Compound	Functional	Result
P63/mmc Ru(0001) on P63/mmc MoSe2(0001)	r²SCAN+rVV10	shortest interatomic distance across the interface 2.48 Å; interface dipole barrier 0.44 eV
Fm3̄m Ag(100)/I4̄2d AgAlS₂(101)	r²SCAN+rVV10	shortest interatomic distance across the interface 2.59 Å; interface dipole barrier -0.664 eV
Pm3̄m CuAu₃(100)/Fm3̄m SrO(100)	r²SCAN+rVV10	shortest interatomic distance across the interface 1.94 Å; interface dipole barrier 2.51 eV
Fd3̄m C(110)/Cc Cu₂SiS₃(010)	r²SCAN+rVV10	shortest interatomic distance across the interface 1.84 Å
Pm3̄m MgAg(110)/Pmc2₁ AlInN₂(100) [wurtzite (11-20)]	r²SCAN+rVV10	shortest interatomic distance across the interface 2.00 Å; interface dipole barrier -0.33 eV
I4/m Zr₅Te₄(100)/F4̄3m GaN(110)	r²SCAN+rVV10	shortest interatomic distance across the interface 2.26 Å; interface dipole barrier -0.57 eV
F4̄3m InP(100)/I4/mmm BaO₂(001)	r²SCAN+rVV10	shortest interatomic distance across the interface 1.56 Å
Fm-3m CoSi2(111) on R-3m MgCN2(01-12)	r²SCAN+rVV10	shortest interatomic distance across the interface 1.93 Å; interface dipole barrier 1.49 eV